{"compound": "Zn7O6S", "space_group": "R3", "method": "GLLB-SC", "computed band gap in GLLB-SC [eV]": 2.31}